BiMnSiO<sub>5</sub> [C2/c] by r2SCAN meta-GGA -> largest altermagnetic splitting between spin-up and spin-down bands 0.33 eV, avg. altermagnetic splitting ΔE<sub>avg</sub> 0.065 eV, E(lowest non-altermagnetic order) − E(lowest altermagnetic order) 0.5 meV per magnetic atom
Ni2V2O7 [Fdd2] by r2SCAN+U -> largest altermagnetic splitting between spin-up and spin-down bands 0.46 eV, avg. altermagnetic splitting ΔE<sub>avg</sub> 0.051 eV, E(lowest non-altermagnetic order) − E(lowest altermagnetic order) 0.3 meV per magnetic atom